DFT results

Compound & Space group & System & Method & Largest Mo–ligand distance in the first coordination shell [angstrom] & ε⊥ (normal to the (001) plane) [%] \\
\hline
monoclinic Ti2HfMoC4 & C2/m, no. 12 & ε_biax = -0.75% in the (001) plane & r²SCAN & 2.196 & 0.387 \\